r2SCAN+rVV10 gives AmFrTe3Zn in Cmcm a centre of gravity of the occupied Te 5s states with respect to the Fermi energy of -10.68 eV, a number of electrons in occupied 5p states per Te atom of 4.7 and a centre of gravity of the occupied Te 5p states with respect to the Fermi energy of -1.99 eV.
r²SCAN predicts that CLa2Mo2Si2 in C2/m has a centre of gravity of the occupied Si 3p states with respect to the Fermi energy of -2.67 eV, a number of electrons in occupied 2p states per C atom of 3.1 and a centre of gravity of the occupied C 2p states with respect to the Fermi energy of -3.04 eV.
r2SCAN+rVV10 gives TiSnS2 in P3m1 a centre of gravity of the occupied S 3p states with respect to the Fermi energy of -4.01 eV.
r2SCAN+rVV10 predicts that As2Cd2Eu in P-3m1 has a centre of gravity of the occupied As 4s states with respect to the Fermi energy of -11.68 eV, a number of electrons in occupied 4p states per As atom of 4.3 and a centre of gravity of the occupied As 4p states with respect to the Fermi energy of -3.38 eV.